Simulation summary

Formula & Symmetry & Theory & Remark & Result \\
\hline
Rb2PdAgF6 & Fm-3m & HSE06 & - & conventional cell volume (40 atoms) 677.7 Å³ \\
B2AlSb3 & P3m1 & MACE-MPA-0 (machine-learned potential) & - & cell volume V 261.8 Å³; number of atoms in the cell 12 \\
La2Zn4AlGa3 & C222 & r2SCAN & - & unit cell volume (20 atoms) 390.8 Å³ \\
NiAl & Imma & GAM & doubtful: it relaxed to a cell whose proportions differ from the given one's by over 8% & volume of the unit cell 97.45 Å³; number of formula units Z 4; volume per atom 12.18 Å³ \\
Fe2RhAl2 & I4/mmm & r2SCAN & - & cell volume 127.4 Å³; number of atoms in the cell 10 \\
TiNbN2 & P-6m2 & r2SCAN & - & cell volume V 41.16 Å³; number of atoms in the cell 4 \\
KLi2SbSe3S & Cm & PBEsol & - & volume of the conventional unit cell (Z = 2) 412.2 Å³ \\
NiPtPb2 & P-3m1 & r2SCAN-L & - & volume of the unit cell 84.12 Å³; number of formula units Z 1; volume per atom 21.03 Å³ \\
Cu2GaAlO4 & P2/m & r2SCAN+rVV10 & - & unit-cell volume 82.48 Å³; number of atoms in the cell 8 \\
WMo3Te2Se2S4 & P3m1 & r2SCAN+rVV10 & - & unit-cell volume 244.8 Å³; number of formula units Z 1; volume per atom 20.40 Å³ \\
cesium hexafluorotitanate (Cs2TiF6) & Fm-3m & r2SCAN+rVV10 & - & unit cell volume (36 atoms) 705.2 Å³ \\
TiCuH & P4/nmm & r2SCAN & - & volume of the conventional unit cell 61.14 Å³; number of atoms in the cell 6 \\
Mg2Cd2S3Se & Cmmm & PBEsol+D3(BJ) & - & cell volume V 301.4 Å³; number of formula units Z 2 \\
CaAl2Ga4 & I4/mmm & PET-MAD-S 1.6 (machine-learned potential) & - & unit cell volume (14 atoms) 264.3 Å³ \\
YZr2Zn & P4mm & PET-OMat-S (machine-learned potential) & - & unit cell volume 92.05 Å³; number of atoms in the cell 4; volume per atom 23.01 Å³ \\
NaBeF3 & Pm-3m & PBE0 & - & cell volume V 43.65 Å³; number of formula units Z 1 \\
InGaO3 & Cm & PBE+D3(BJ) & - & cell volume 247.6 Å³; number of formula units Z 4; volume per atom 12.38 Å³ \\
CoInAl2 & Cmcm & PBEsol & - & volume of the unit cell 251.3 Å³; number of atoms in the cell 16 \\
Zr2V2CN3 & Cmmm & PBEsol & - & volume of the unit cell (Z = 2) 168.6 Å³ \\
LuNbS4 & C2/c & PBEsol & - & cell volume (Z = 4) 483.9 Å³ \\
TaSi5C4Ge2 & P3m1 & SevenNet-0 (machine-learned potential) & - & cell volume V 164.6 Å³; number of formula units Z 1; volume per atom 13.71 Å³ \\
Ti5O2 & C2/m & r2SCAN & - & volume of the unit cell (28 atoms) 361.8 Å³ \\
ScAg3Sb2 & P4mm & r2SCAN+rVV10 & - & conventional cell volume 1700 Å³; number of formula units Z 13 \\
B2PBi & R3m & LDA & - & cell volume (hexagonal axes) 183.0 Å³; number of formula units Z 3 \\